First-principles data

We ran r²SCAN+rVV10 on a substitutional chromium impurity at the antimony site in Sb2 Sn1 Te4 [R-3m, no. 166] (1 in 8) and found that its ΔE_sub is -0.40 eV.
When a substitutional antimony impurity at the selenium site in Cu2 Ge1 Pd1 Se4 [I-42m, no. 121] (1 in 16) is calculated with r2SCAN meta-GGA, the ΔE_sub is 0.56 eV.
When a substitutional lithium impurity at the zinc site (next to 4 Ca and 4 La) in Ca1 La2 Zn3 [P4/mmm, no. 123] (1 in 12) is calculated with HSE06 hybrid DFT, the ΔE_sub is 0.46 eV.
We ran HSE06 hybrid DFT on Ti substituting for Co in Co3Si [P63/mmc] (1 in 18) and found that its ΔE_sub is -1.78 eV.
We ran PET-OMat-S (machine-learned potential) on Lu substituting for Er in ErCuSi [P63/mmc] (1 in 8) and found that its ΔE_sub is 0.06 eV.
We ran PET-MAD-S 1.6 (machine-learned potential) on a substitutional tin impurity at the indium site (site 2 of 2) in In3 Sc12 Zr1 [P4/mmm, no. 123] (1 in 6) and found that its ΔE_sub is -0.61 eV.
We ran DFT (PBEsol) on a substitutional ruthenium impurity at the iridium site in iridium diphosphide (IrP2) [P21/c, no. 14] (1 in 12) and found that its ΔE_sub is 0.86 eV.
When a substitutional bismuth impurity at the tin site (4-fold site) in Ca2 Rh4 Sb1 Sn3 [C222, no. 21] (1 in 9) is calculated with MACE-MPA-0 (machine-learned potential), the ΔE_sub is 0.56 eV.